First-principles data

PET-OMAD-S (machine-learned potential) predicts that rock-salt silver(I) bromide (Fm-3m) has a unit cell volume (Z = 4) of 182.9 Å³.